Simulation summary

At the GGA-PBEsol level, Cr1 N3 Th2 (Immm) shows a unit cell volume (Z = 2) of 169.2 Å³.